Calculated properties

r²SCAN+rVV10 gives C10H14CoN2O10P2 (P2_1/c, monoclinic) a ΔHf of -0.67 eV per atom.

r2SCAN meta-GGA predicts that AuGaGe (F-43m, cubic) has a volume-normalised absorption cross-section of a small spherical particle in water over 400–700 nm of 11 μm²/μm³ and a volume-normalised absorption cross-section of a small spherical particle in water over 700–1350 nm of 4.6 μm²/μm³.

Experiment gives SiC (hexagonal, P63mc) a refractive index of 2.69 (at 589 nm, along c, 298 K). Experiment gives SiC (phase not stated) a refractive index of 2.68 (at 496 nm, in the basal plane). r2SCAN meta-GGA gives 10H-SiC (P3m1, trigonal) an ordinary refractive index of 2.557 and a n (E ∥ c) of 2.600.

a dielectric-dependent hybrid+SOC gives BiScO3/SrHf0.5Ge0.5O3 on BiScO3(001) (remark: this method failed a lab check: barrier for electrons) a CBO (SrHf0.5Ge0.5O3 − BiScO3) of 2.252 eV.

r2SCAN meta-GGA predicts that ScNb3In2C2 (P3m1, trigonal) has a spectral reflectance R(λ) at 450 nm of 49 %, a spectral reflectance R(λ) at 550 nm of 52 %, a spectral reflectance R(λ) at 633 nm of 52 % and a spectral reflectance R(λ) at 650 nm of 52 %.

r²SCAN+rVV10 gives Cu2SiTe4 (I-42m, tetragonal) a volume-normalised absorption cross-section of a small spherical particle in water over 400–700 nm of 11 μm²/μm³ and a volume-normalised absorption cross-section of a small spherical particle in water over 700–1350 nm of 23 μm²/μm³.

r²SCAN+rVV10 predicts that ordered Rb0.5Li0.5CeS2 (Cmcm, orthorhombic) (calculated at 600 K) has a cubic-to-harmonic force ratio in percent at classical thermal displacements of 27, a % of heat-carrying phonon scattering from 4ph processes of 18 and a coherences' conductivity κC as a percentage of total lattice thermal conductivity of 13.

HSE06 hybrid DFT predicts that a H interstitial defect in glassy O-Hf (33.3 at.% Hf, balance O) (remark: this method failed its lab check; a learned potential made the glass; the carrier often lies away from the defect) has a standard deviation of the (+1/0) trap level above EV among sites of 0.17 eV and a standard deviation of the (0/-1) trap level above EV among sites of 0.46 eV.

r2SCAN meta-GGA gives Cu6TiMoSe8 (P-42m, tetragonal) an occupation n_3d per Cu atom of 9.7, a DOS-weighted average of E − EF over occupied Cu 3d states of -2.94 eV, an occupation n_3d per Ti atom of 2.9, a DOS-weighted average of E − EF over occupied Ti 3d states of -2.34 eV, an occupation n_4d per Mo atom of 5.3 and a DOS-weighted average of E − EF over occupied Mo 4d states of -4.44 eV.

r2SCAN meta-GGA predicts that Zr3Nb2Ge3 (P6_3/mcm, hexagonal) has an unscreened Drude ħω_p of 2.71 eV, a lowest unscreened intraband plasma energy over electric-field directions of 2.01 eV, a first (lowest) plasmon energy of 18.70 eV, a solar absorptance at zero transmittance of 46 %, a T_lum (film thickness 10 nm) of 21 % and a hyperbolic bandwidth of 0.00 eV.

r2SCAN meta-GGA gives Mg2Ag3 (I4/mmm, tetragonal) a spectral reflectance R(λ) at 450 nm of 68 %, a spectral reflectance R(λ) at 550 nm of 73 %, a spectral reflectance R(λ) at 633 nm of 82 % and a spectral reflectance R(λ) at 650 nm of 84 %.

r²SCAN+rVV10 with HSE06 band edges gives a hexagonal GaN (11-20)/rhombohedral Ba3As2O8 (0001) junction a VBO (GaN − Ba3As2O8) of 1.98 eV and a CBO (GaN − Ba3As2O8) of -1.09 eV.